compound & symmetry & theory & result \\
\hline
AlAsIn2N4 & I-4 & MACE-MPA-0 (machine-learned potential) & unit cell volume 231.5 Å³; number of formula units Z 2; volume per atom 14.47 Å³ \\
AlAsGaInSb2 & Cc & MACE-MPA-0 (machine-learned potential) & unit cell volume (Z = 4) 704.8 Å³ \\
LuMg3N3O3Y2 & C2/m & PBEsol & unit cell volume (24 atoms) 294.5 Å³; volume per atom 12.27 Å³ \\
IrPtSi2Y & P4/nmm & PET-MAD-S 1.6 (machine-learned potential) & unit cell volume 167.9 Å³; number of formula units Z 2 \\